{"formula": "Li2CuGe", "sg": "F-43m, No. 216", "xc": "r²SCAN", "density [g/cm³]": 4.83, "energy above competing phases [meV/atom]": -28, "cohesive energy [eV/atom]": 3.06, "states at Fermi level [per eV per atom]": 0.25}